Computed values

At the r2SCAN+rVV10 level, KErTe₂(10-14) with a BeS(110) overlayer shows an ideal work of separation (W_sep) of 0.541 J m-2, a shortest interatomic distance across the interface of 2.51 Å and an interfacial dipole of 0.606 eV. According to DFT-r2SCAN, the barium calcium boride Ba₃CaB₂₄ [P4/mmm] has a D(E_F) of 0.011 per eV per atom. At the DFT-r2SCAN level, the Hf-Nb-Mo compound HfNbMo [Amm2] shows an unscreened Drude ħω_p of 3.94 eV, a lowest bare plasma energy over all polarisations of 2.35 eV, an energy of the lowest-lying plasmon of 20.91 eV, a plasmonic figure of merit −ε′/ε″ at 633 nm of 0.12, a solar absorptance of an opaque sample of 35 % and a luminous transmittance of a 10 nm thick film of 14 %. At the DFT-r2SCAN level, the Cs-Nb-Bi compound Cs₇NbBi₄ [Pmn2₁] shows a volume of 50.5 A^3/atom. According to DFT-r2SCAN, K₂PaSi₃O₉ [P6₃/m] has an energy above hull (E_hull) of 0.0 meV atom⁻¹, an E_coh of 6.23 eV per atom, a density of 3.86 g cm⁻³ and a ΔE_f with SOC of -3.049 eV per atom. At the DFT-r2SCAN level, the Sc-Co-Sn compound Sc₂CoSn₂ [Ibam] shows a D(E_F) of 0.48 per eV per atom. According to DFT-r2SCAN, the manganese aluminum carbide Mn₃AlC [Pm-3m] has an ε_1 at 633 nm of 1.2 and an Im(ε) at 633 nm of 19. At the r2SCAN+U level, K2Np2O7 [Imma] shows an energy above hull (E_hull) of 0.0 meV atom⁻¹ and a density of 6.05 g cm⁻³. According to r2SCAN + spin-orbit coupling, electrons in BaP2 [P21/c] (remark: The undoped crystal's own electrons and holes change the coefficient by 10 μV/K or more up to 10¹⁹ per cm³ at 900 K, and the second set's often at heavier doping and lower temperature too. Those values hang on the gap, and on giving electrons and holes the same relaxation time. r2SCAN usually makes a gap too narrow. HSE06 gives these bands a gap of 1.12 eV) has a Seebeck coefficient S at T = 900 K and doping concentration 1e+18 cm⁻³ of -314 μV/K, a Seebeck coefficient S at T = 900 K and doping concentration 1e+19 cm⁻³ of -382 μV/K, a Seebeck coefficient S at T = 900 K and doping concentration 1e+20 cm⁻³ of -210 μV/K and a Seebeck coefficient S at T = 900 K and doping concentration 1e+21 cm⁻³ of -95 μV/K. In experiments on Cs2UO4 (I4/mmm), the density is 6.6 g/cm³ (tetragonal, 298 K). At the DFT-r2SCAN level, caesium uranate [I4/mmm] shows a shear elastic modulus of 24.4 GPa, a Young's modulus (Y) of 62.5 GPa, a Poisson's ratio of 0.28, a density of 6.49 g cm⁻³, a bulk modulus B of 41.9 GPa and an A^U of 2.9. According to DFT-r2SCAN, the (11-20) surface plane of barium silver bismuth oxide Ba₃AgBiO₆ [R-3c] (Ba₂O₂-terminated, with Ba beneath) has an average surface stress (f_xx + f_yy)/2 (positive in tension) of 0.6 N/m. According to r2SCAN shifted to the HSE06 gap, HgGeWO₆ [P312] has a long-wavelength refractive index of 2.24, a high-frequency dielectric constant ε_∞ of 5.04, a real refractive index (589 nm) of 2.34, a birefringence Δn at long wavelengths of 0.066, a Δn(589 nm) of 0.063 and an Abbe coefficient of 17. At the r2SCAN+rVV10 level, P-3m1 La2O2S(0001) on I4/mmm Ba4As2O(001) shows an ideal work of separation (W_sep) of 0.59 J m-2, a shortest interatomic distance across the interface of 2.56 Å and an interfacial dipole of -0.12 eV. At the r2SCAN + spin-orbit coupling level, 2H-gallium monoarsenide (remark: The undoped crystal's own electrons and holes change the coefficient by 10 μV/K or more up to 10¹⁸ per cm³ at 900 K, and the second set's often at heavier doping and lower temperature too. Those values hang on the gap, and on giving electrons and holes the same relaxation time. r2SCAN usually makes a gap too narrow. HSE06 gives these bands a gap of 1.23 eV) shows a σ_aa/τ at zero doping and T = 600 K of 0.00062 ×10¹⁸ per Ω m s, a σ_aa/τ at zero doping and T = 900 K of 0.022 ×10¹⁸ per Ω m s, an intrinsic σ/τ along c at 600 K of 0.00050 ×10¹⁸ per Ω m s and an intrinsic σ/τ along c at 900 K of 0.016 ×10¹⁸ per Ω m s. At the DFT-r2SCAN level, the indium vanadium oxide InVO₂ [C2/m] shows a volume of 13.0 A^3/atom. At the r2SCAN+rVV10 level, KHg(CN)₂Cl·H₂O [Pnma] shows a first-neighbor distance r(O–H) of 0.96 Å, a first-neighbor distance r(C–N) of 1.16 Å, a first-neighbor distance r(Hg–C) of 2.04 Å, a first-neighbor distance r(H–Cl) of 2.19 Å and a first-neighbor distance r(K–O) of 2.72 Å. According to DFT-r2SCAN, the Ti-Al compound Ti₂Al₃ [P4/m] has a volume of 15.9 A^3/atom. According to r2SCAN+rVV10 with HSE06 band edges, a Sb-on-Ge substitution in caesium hexachlorogermanate [Fm-3m] has a zero-phonon energy for hole capture at a centre of charge 0 of 1.81 eV and an average phonon energy ⟨ħω⟩ for hole trapping at a defect of charge 0 of 30 meV. According to DFT-HSE06, KCaPO4 [Pnma] has a computed E_g of 7.22 eV. At the DFT-r2SCAN level, the calcium silver germanide CaAg₄Ge₂ [Cmmm] (remark: metallic, and in good metals electrons carry most of the heat) shows a B/G ratio of 2.83, a longitudinal wave velocity of 3.91 km/s, a speed of sound (transverse waves) of 1.92 km/s, an average acoustic velocity of 2.15 km/s, a Debye characteristic temperature of 238 K and a minimum lattice thermal conductivity of 0.59 W m⁻¹ K⁻¹. At the DFT-r2SCAN level, a Na-on-Ge substitution in GeBi₂Te₄ [R-3m] (site fraction 1/4) (remark: doubtful: it includes the strain energy of another functional's geometry) shows a ΔE_sub of -1.42 eV. At the DFT-HSE06 level, Pb₂Br₃F [C2/m] shows a computed E_g (direct) of 3.34 eV, a computed SOC-corrected band gap of 3.00 eV and a computed direct gap E_g,dir with spin-orbit coupling included of 3.00 eV. According to DFT-HSE06, the lithium lanthanum manganese oxide LiLa₄Mn₃O₁₂ [P-1] has a largest sphere-integrated Mn moment magnitude of 3.13 μ_B. According to r2SCAN+rVV10, the (701) surface plane of lead selenide Pb₂Se₅ [P2₁2₁2] has a γ_surf of 0.37 J m-2.